Computed values

r2SCAN meta-GGA gives the (0001) surface of NiCu (R-3m) (ending in Cu over Ni) an outward relaxation of surface Cu atoms relative to the slab center of -0.01 Å. r2SCAN meta-GGA gives a (10-10) slab of SrCuF6 (R-3m) (terminated by F over 2 F and SrCu) an outward relaxation of surface F atoms relative to the slab center of 0.03 Å. r2SCAN+rVV10 predicts that a (001) slab of AgCd2AlSe4 (I-42m) (terminated by a half-occupied layer of Cd over 2 Se) has an outward relaxation of surface Cd atoms relative to the slab center of -1.42 Å. r2SCAN+U predicts that a (10-12) slab of MgZnCoF6 (P-31c) (terminated by 2 F over 2 F and ZnCo) has an outward relaxation of surface F atoms relative to the slab center of -0.06 Å. r2SCAN meta-GGA predicts that a (10-11) slab of CaCu5-type SrCu5 (terminated by a half-occupied layer of Cu over Cu and SrCu2) has an outward relaxation of surface Cu atoms relative to the slab center of -0.21 Å. r2SCAN meta-GGA predicts that a (010) slab of TlF3 (Pnma) (terminated by F over TlF) has an outward relaxation of surface F atoms relative to the slab center of -0.03 Å. r2SCAN meta-GGA gives a (100) slab of alpha-BaZn2As2 (terminated by a half-occupied layer of Ba over As, Zn, Zn, As, As, Zn, Zn, As, 2 Ba and As) an outward relaxation of surface Ba atoms relative to the slab center of -0.43 Å. r2SCAN meta-GGA predicts that the (010) surface of Sc5WRu6 (Cmmm) (ending in 2 Sc over 2 Ru) has an outward relaxation of surface Sc atoms relative to the slab center of -0.01 Å. r2SCAN meta-GGA gives a (001) slab of SrSc4O6 (Cmcm) (terminated by a half-occupied layer of SrO over O) an outward relaxation of surface Sr atoms relative to the slab center of 0.22 Å and an outward relaxation of surface O atoms relative to the slab center of -0.11 Å. r2SCAN meta-GGA predicts that a (10-14) slab of Sn4P3 (R-3m) (terminated by Sn over P) has an outward relaxation of surface Sn atoms relative to the slab center of -0.30 Å. r2SCAN meta-GGA predicts that a (100) slab of TiCoPtZn (F-43m) (terminated by a half-occupied layer of TiZn over CoPt) has an outward relaxation of surface Ti atoms relative to the slab center of -0.23 Å and an outward relaxation of surface Zn atoms relative to the slab center of -0.15 Å. r2SCAN meta-GGA predicts that a (10-10) slab of Pr2Zn6Ge3 (P-62m) (terminated by Ge over Pr) has an outward relaxation of surface Ge atoms relative to the slab center of 0.06 Å. r2SCAN meta-GGA gives a (102) slab of Ba3SrF8 (I4/mmm) (terminated by Ba3SrF8 over Ba3SrF8) an outward relaxation of surface F atoms relative to the slab center of -0.06 Å, an outward relaxation of surface Sr atoms relative to the slab center of -0.27 Å and an outward relaxation of surface Ba atoms relative to the slab center of -0.10 Å. r2SCAN meta-GGA gives a (100) slab of Nb3SiC (Cmcm) (terminated by Nb3SiC over Nb3SiC) an outward relaxation of surface Nb atoms relative to the slab center of -0.13 Å, an outward relaxation of surface Si atoms relative to the slab center of 0.17 Å and an outward relaxation of surface C atoms relative to the slab center of -0.17 Å. r2SCAN meta-GGA gives a (001) slab of tetragonal YNbO4 (terminated by 2 O over YNb) an outward relaxation of surface O atoms relative to the slab center of -0.07 Å. r2SCAN meta-GGA gives a (001) slab of Sc5Te2 (Cmcm) (terminated by Sc5Te2 over Sc5Te2) an outward relaxation of surface Te atoms relative to the slab center of 0.05 Å. r2SCAN meta-GGA predicts that a (001) slab of SrPtIn (Pnma) (terminated by Sr over Pt) has an outward relaxation of surface Sr atoms relative to the slab center of 0.07 Å. r2SCAN meta-GGA gives a (001) slab of LaY2Ni4Zn2 (C2/m) (terminated by Y over Ni) an outward relaxation of surface Y atoms relative to the slab center of -0.01 Å. r2SCAN meta-GGA gives a (001) slab of MoSi (P4/nmm) (terminated by Si over Mo) an outward relaxation of surface Si atoms relative to the slab center of -0.13 Å. r2SCAN meta-GGA predicts that the (100) surface of Sc8CoNi2 (C2/m) (ending in half a plane of Co over Sc) has an outward relaxation of surface Co atoms relative to the slab center of -1.31 Å. r2SCAN meta-GGA gives a (118) slab of Sr2Mn3Sb2O2 (I4/mmm) (terminated by a half-occupied layer of Mn over SrSb) an outward relaxation of surface Mn atoms relative to the slab center of -0.41 Å. r2SCAN meta-GGA predicts that a (001) slab of scheelite-type ScVO4 (terminated by 2 O over ScV) has an outward relaxation of surface O atoms relative to the slab center of 0.01 Å. r2SCAN meta-GGA predicts that a (001) slab of LiAlCl4 (P21/c) (terminated by 2 Cl over Li) has an outward relaxation of surface Cl atoms relative to the slab center of 0.05 Å.